- cobalt metagermanate in C2/c, #15: r2SCAN+U and HSE06 maximum polar-mode LO frequency ωLO 861 cm^-1
- Ag2MgZr2F14 in C2/m, #12: r2SCAN and HSE06 maximum polar-mode LO frequency ωLO 677 cm^-1
- BaYSi4N7 in P6_3mc, #186: r2SCAN maximum polar-mode LO frequency ωLO 1055 cm^-1
- Ca2Ga2GeO7 in P21: r2SCAN maximum polar-mode LO frequency ωLO 849 cm^-1
- double perovskite Sr2CaIrO6: r2SCAN and HSE06 maximum polar-mode LO frequency ωLO 734 cm^-1
- NiGaAlO4 in Imma, #74: r2SCAN+U and HSE06 maximum polar-mode LO frequency ωLO 804 cm^-1
- Ni2PdO4 in Cmmm, #65: r2SCAN+U and HSE06 maximum polar-mode LO frequency ωLO 661 cm^-1
- ordered Mg0.25Hg0.5Cd0.25Se in I-42m, #121: r2SCAN and r2SCAN+rVV10 maximum polar-mode LO frequency ωLO 294 cm^-1